revPBE predicts that O8Si3Zr (R3m) has a conventional cell volume (hexagonal axes) of 740.5 Å³, a number of atoms in the cell of 36 and a volume per atom of 20.57 Å³.
PET-OMat-S (machine-learned potential) predicts that CdMgTe2 (P3m1) has a conventional cell volume of 567.0 Å³ and a number of formula units Z of 4.
AM05 gives clausthalite (PbSe) a conventional cell volume (8 atoms) of 234.9 Å³.
DFT-r2SCAN predicts that GeSeTeY3 (C2) has a conventional cell volume (12 atoms) of 317.3 Å³.